Calculated properties

compound, space group, method, optical reflectivity R at 450 nm [%], optical reflectivity R at 550 nm [%], optical reflectivity R at 633 nm [%], optical reflectivity R at 650 nm [%]
Ca3Pt7Au2, "R-3m, rhombohedral", r2SCAN, 54, 60, 63, 62
NdCuIn, "P-62m, hexagonal", r2SCAN, 47, 55, 50, 51
HfNbAs, "Pnma, orthorhombic", r2SCAN, 49, 53, 53, 53
Mg2InSn2, "Cmmm, orthorhombic", r2SCAN, 76, 71, 60, 61
Ta2NbPt8, C2/m, r2SCAN, 55, 54, 56, 56
WNiPt6, I4/mmm, r2SCAN, 66, 66, 68, 68
InTe-I, -, r2SCAN+rVV10, 52, 46, 42, 41
Pd2AgAs, "Cmcm, orthorhombic", r2SCAN, 45, 53, 57, 57
B20 CoSi, -, r2SCAN, 42, 45, 42, 43
CrRh4Ir, "Cmmm, orthorhombic", r2SCAN, 72, 74, 75, 75
MgMnPt2, "I4/mmm, tetragonal", r2SCAN, 62, 59, 61, 62
Cr2FeIr, "Immm, orthorhombic", r2SCAN, 61, 62, 58, 58